Calculated properties

* tetragonal ScZrGe (space group #129): DFT (r2SCAN) (remark: metallic, and in good metals electrons carry most of the heat) electronic thermal conductivity from the Wiedemann–Franz law at 300 K 16 W/(m K), Pugh's ratio B/G 1.91, P-wave velocity V_P 5.40 km s⁻¹, transverse elastic wave velocity v_t 3.00 km s⁻¹, average sound velocity 3.34 km s⁻¹, Debye temperature 361 K, amorphous limit of the lattice thermal conductivity 0.84 W/(m K)
* cubic Sc3Ni6Al2 (space group #229): DFT (r2SCAN) (remark: metallic, and in good metals electrons carry most of the heat) electronic thermal conductivity from the Wiedemann–Franz law at 300 K 14 W/(m K), Pugh's ratio B/G 1.77, P-wave velocity V_P 6.16 km s⁻¹, transverse elastic wave velocity v_t 3.50 km s⁻¹, average sound velocity 3.89 km s⁻¹, Debye temperature 478 K, amorphous limit of the lattice thermal conductivity 1.2 W/(m K)
* hexagonal BaZnSi (space group #194): DFT (r2SCAN) (remark: metallic, and in good metals electrons carry most of the heat) electronic thermal conductivity from the Wiedemann–Franz law at 300 K 12 W/(m K), Pugh's ratio B/G 1.39, P-wave velocity V_P 4.47 km s⁻¹, transverse elastic wave velocity v_t 2.71 km s⁻¹, average sound velocity 2.99 km s⁻¹, Debye temperature 297 K, amorphous limit of the lattice thermal conductivity 0.61 W/(m K)
* orthorhombic Pr2Pt3Si5 (space group #72): DFT (r2SCAN) (remark: metallic, and in good metals electrons carry most of the heat) electronic thermal conductivity from the Wiedemann–Franz law at 300 K 20 W/(m K), Pugh's ratio B/G 2.02, P-wave velocity V_P 5.10 km s⁻¹, transverse elastic wave velocity v_t 2.78 km s⁻¹, average sound velocity 3.10 km s⁻¹, Debye temperature 354 K, amorphous limit of the lattice thermal conductivity 0.87 W/(m K)
* cubic Cu4Al (space group #198), temperature: 300 K: DFT (r2SCAN) (remark: metallic, and in good metals electrons carry most of the heat; the lattice part leaves out scattering by electrons, so may be too high) electronic thermal conductivity from the Wiedemann–Franz law at 300 K 43 W/(m K), κ_lat 2.0 W/(m K), lattice contribution to thermal conductivity in the isotopically pure limit 2.0 W/(m K), κ_lat (grain size 100 nm) 1.6 W/(m K), lattice component of thermal diffusivity 0.64 mm²/s, constant-volume heat capacity 3.14 MJ/(m³ K), heat-capacity-weighted anharmonic phonon linewidth as a percentage of frequency 2.3
* super-Cmcm InSb, temperature: 300 K: r2SCAN+rVV10 (remark: metallic, and in good metals electrons carry most of the heat; the lattice part leaves out scattering by electrons, so may be too high) Wiedemann–Franz estimate of the electron thermal conductivity in r2SCAN at 300 K 26 W/(m K), κ_lat 1.8 W/(m K), lattice contribution to thermal conductivity in the isotopically pure limit 1.8 W/(m K), κ_lat (grain size 100 nm) 1.5 W/(m K), lattice component of thermal diffusivity 1.2 mm²/s, constant-volume heat capacity 1.46 MJ/(m³ K), heat-capacity-weighted anharmonic phonon linewidth as a percentage of frequency 6.4 [experimental value: InSb (F-43m): thermal conductivity = 0.18 W/(cm K) (300 K)]
* CaPdAg4 (space group F-43m): DFT (r2SCAN) (remark: metallic, and in good metals electrons carry most of the heat) electronic thermal conductivity from the Wiedemann–Franz law at 300 K 48 W/(m K), Pugh's ratio B/G 2.87, P-wave velocity V_P 3.87 km s⁻¹, transverse elastic wave velocity v_t 1.89 km s⁻¹, average sound velocity 2.12 km s⁻¹, Debye temperature 236 K, amorphous limit of the lattice thermal conductivity 0.59 W/(m K)
* tetragonal SrCuAuGe2 (space group #119): DFT (r2SCAN) (remark: metallic, and in good metals electrons carry most of the heat) electronic thermal conductivity from the Wiedemann–Franz law at 300 K 42 W/(m K), Pugh's ratio B/G 2.27, P-wave velocity V_P 3.94 km s⁻¹, transverse elastic wave velocity v_t 2.08 km s⁻¹, average sound velocity 2.32 km s⁻¹, Debye temperature 255 K, amorphous limit of the lattice thermal conductivity 0.61 W/(m K)
* hexagonal ScTaB4 (space group #191): DFT (r2SCAN) (remark: metallic, and in good metals electrons carry most of the heat) electronic thermal conductivity from the Wiedemann–Franz law at 300 K 98 W/(m K), Pugh's ratio B/G 1.01, P-wave velocity V_P 8.62 km s⁻¹, transverse elastic wave velocity v_t 5.63 km s⁻¹, average sound velocity 6.17 km s⁻¹, Debye temperature 870 K, amorphous limit of the lattice thermal conductivity 2.5 W/(m K)
* fluorite-type TmH2: DFT (r2SCAN) (remark: metallic, and in good metals electrons carry most of the heat) electronic thermal conductivity from the Wiedemann–Franz law at 300 K 51 W/(m K), Pugh's ratio B/G 1.46, P-wave velocity V_P 4.55 km s⁻¹, transverse elastic wave velocity v_t 2.72 km s⁻¹, average sound velocity 3.01 km s⁻¹, Debye temperature 406 K, amorphous limit of the lattice thermal conductivity 1.1 W/(m K)
* hexagonal YCu2Zn3 (space group #191): DFT (r2SCAN) (remark: metallic, and in good metals electrons carry most of the heat) electronic thermal conductivity from the Wiedemann–Franz law at 300 K 51 W/(m K), Pugh's ratio B/G 2.03, P-wave velocity V_P 4.88 km s⁻¹, transverse elastic wave velocity v_t 2.66 km s⁻¹, average sound velocity 2.97 km s⁻¹, Debye temperature 354 K, amorphous limit of the lattice thermal conductivity 0.91 W/(m K)
* TiTaSi (space group Fddd): DFT (r2SCAN) (remark: metallic, and in good metals electrons carry most of the heat) electronic thermal conductivity from the Wiedemann–Franz law at 300 K 18 W/(m K), Pugh's ratio B/G 1.50, P-wave velocity V_P 6.31 km s⁻¹, transverse elastic wave velocity v_t 3.75 km s⁻¹, average sound velocity 4.15 km s⁻¹, Debye temperature 493 K, amorphous limit of the lattice thermal conductivity 1.2 W/(m K)